DFT results

rhombohedral ordered PbS₀.₅Se₀.₂₅Te₀.₂₅ in R3̄m, neutral Pb antisite on the Te site (Pb_Te), supercell size: 32 atoms, reference: pure elements
functional: r²SCAN
formation energy E_f: 2.6 eV

tetragonal FePd₈ in I4/mmm, neutral vacant Pd site (Va_Pd) (next to 1 Fe and 11 Pd), iron-rich, 27 atoms/cell
functional: r²SCAN
remark: doubtful: it includes the strain energy of another functional's geometry
formation energy E_f: 1.2 eV